amorphous B$_{51}$C$_{14}$N$_{35}$ (2.341 g/cm3) by r2SCAN+rVV10 (remark: a learned potential made the glass) -> mean Born charge of B 1.90 e, mean Born charge of C -1.39 e, mean Born charge of N -2.24 e
amorphous Al$_{2}$O$_{3}$-SiO$_{2}$-SrO (34.8 mol% SrO and 29 mol% Al$_{2}$O$_{3}$, balance SiO$_{2}$) by r2SCAN+rVV10 (remark: a learned potential made the glass) -> mean Born charge of Al 2.60 e, mean Born charge of O -1.77 e, mean Born charge of Si 3.03 e, mean Born charge of Sr 2.43 e
an amorphous solid of 15.0% Ga, 25.0% Ge, 60.0% Se by atoms by r2SCAN+rVV10 (remark: a learned potential made the glass) -> mean Born charge of Ga 2.49 e, mean Born charge of Ge 2.37 e, mean Born charge of Se -1.59 e
amorphous Sb27Ge20Se53 by r2SCAN+rVV10 (remark: a learned potential made the glass) -> mean Born charge of Ge 2.28 e, mean Born charge of Sb 2.13 e, mean Born charge of Se -1.93 e
amorphous Ga79Si21 oxide by r2SCAN+rVV10 (remark: a learned potential made the glass) -> mean Born charge of Ga 2.91 e, mean Born charge of O -1.86 e, mean Born charge of Si 3.24 e
amorphous Si$_{0.91}$Zr$_{0.09}$O$_{x}$N$_{y}$ (N/(N+O) = 0.39) by r2SCAN+rVV10 (remark: a learned potential made the glass) -> mean Born charge of N -2.22 e, mean Born charge of O -1.87 e, mean Born charge of Si 3.26 e, mean Born charge of Zr 4.18 e
amorphous Zn56Ga29Zr15 oxide by r2SCAN+rVV10 (remark: a learned potential made the glass) -> mean Born charge of Ga 2.96 e, mean Born charge of O -2.16 e, mean Born charge of Zn 2.14 e, mean Born charge of Zr 4.87 e
amorphous Si$_{0.52}$La$_{0.25}$Zr$_{0.23}$O$_{x}$N$_{y}$ (N/(N+O) = 0.12) by r2SCAN+rVV10 (remark: a learned potential made the glass) -> mean Born charge of La 4.11 e, mean Born charge of N -2.48 e, mean Born charge of O -2.11 e, mean Born charge of Si 3.30 e, mean Born charge of Zr 4.68 e
amorphous In$_{0.56}$Sn$_{0.24}$Zn$_{0.2}$O$_{1.52}$ by r2SCAN+rVV10 (remark: a learned potential made the glass) -> mean Born charge of In 3.29 e, mean Born charge of O -2.13 e, mean Born charge of Sn 4.00 e, mean Born charge of Zn 2.16 e
amorphous Ge$_{9}$In$_{5}$Sb$_{23}$Se$_{63}$ by r2SCAN+rVV10 (remark: a learned potential made the glass) -> mean Born charge of Ge 2.61 e, mean Born charge of In 3.12 e, mean Born charge of Sb 3.09 e, mean Born charge of Se -1.74 e
amorphous Ta$_{2}$O$_{5}$-Al$_{2}$O$_{3}$-ZrO$_{2}$-SiO$_{2}$ (29.3 mol% ZrO$_{2}$, 14.6 mol% Al$_{2}$O$_{3}$ and 8.1 mol% SiO$_{2}$, balance Ta$_{2}$O$_{5}$) by r2SCAN+rVV10 (remark: a learned potential made the glass) -> mean Born charge of Al 3.24 e, mean Born charge of O -2.32 e, mean Born charge of Si 3.93 e, mean Born charge of Ta 5.75 e, mean Born charge of Zr 5.33 e
amorphous Si$_{0.61}$B$_{0.39}$O$_{x}$N$_{y}$ (N/(N+O) = 0.32) by r2SCAN+rVV10 (remark: a learned potential made the glass) -> mean Born charge of B 2.09 e, mean Born charge of N -1.96 e, mean Born charge of O -1.71 e, mean Born charge of Si 3.24 e